DFT results

Calculations on ZrTaB<sub>4</sub> (P6/mmm, no. 191) with DFT-r2SCAN yield a total magnetic moment of 0.00 μB per formula unit.
Calculations on Sr<sub>2</sub>CaY<sub>2</sub>Fe<sub>2</sub>Nb<sub>2</sub>As<sub>2</sub>N<sub>6</sub>S (I4/mmm, no. 139) with DFT-r2SCAN yield a total magnetic moment of 0.00 μB per formula unit.
With DFT-r2SCAN, we obtain for magnesium nitride (Ia-3, no. 206) a total magnetic moment of 0.00 μB per formula unit.
Calculations on K<sub>2</sub>EuSiSe<sub>5</sub> (P2<sub>1</sub>/c, no. 14) with r2SCAN0 yield a total magnetic moment of 7.00 μB per formula unit.
Calculations on LiMgGaH6 (P1) with DFT-PBEsol yield a total magnetic moment of 0.00 μB per formula unit.
With r2SCAN+rVV10, we obtain for La<sub>3</sub>RuN<sub>4</sub>F (I4/mcm, no. 140) a total magnetic moment of 0.00 μB per formula unit.
Calculations on HfZr<sub>2</sub>O<sub>6</sub> (Immm, no. 71) with r2SCANh yield a total magnetic moment of 0.00 μB per formula unit.
With r2SCAN+rVV10, we obtain for B<sub>2</sub>SeS<sub>2</sub> (P2<sub>1</sub>/m, no. 11) a total magnetic moment of 0.00 μB per formula unit.
Calculations on Nb<sub>3</sub>N<sub>2</sub> (R-3c, no. 167) with r2SCAN+rVV10 yield a total magnetic moment of 0.00 μB per formula unit.
Calculations on TlAgS (C2/m, no. 12) with optB86b-vdW yield a total magnetic moment of 0.00 μB per formula unit.
With DFT-r2SCAN, we obtain for Sr<sub>2</sub>HfZrO<sub>6</sub> (C2/m, no. 12) a total magnetic moment of 0.00 μB per formula unit.
Calculations on NaBiTe<sub>2</sub> (Fd-3m, no. 227) with DFT-r2SCAN yield a total magnetic moment of 0.00 μB per formula unit.